Crystal; Space group; System; Method; Result
YAgW₂O₈; C2/m, monoclinic; (111̄)-oriented surface, top layer Ag, then a half layer of O, a half layer of O and O, from the bulk band edges; DFT-HSE06; surface EA 2.50 eV
CuAuGa; P4₂/mmc, tetragonal; -; DFT-r2SCAN; "L* 87; color coordinate a* -5; b* (CIELAB color) 1; C* (CIELAB color) 5"
Y₂TiO₅; Pnma, orthorhombic; -; DFT-HSE06; calculated bandgap energy 3.94 eV
Pb2VO2F5; P-1; -; DFT-r2SCAN; "electron Fröhlich parameter αe 11.9; Fröhlich polaron coupling constant for holes 7.98; effective longitudinal optical phonon frequency 38 meV"